Compound  Space group  Functional  Result
RbAu(IO₃)₄  C2  r2SCAN  unit cell volume (Z = 2) 601.6 Å³; volume per atom 16.71 Å³
SiSe₂  Fd3̄m  PET-MAD-S 1.6 (machine-learned potential)  conventional cell volume (Z = 8) 1158 Å³; volume per atom 48.27 Å³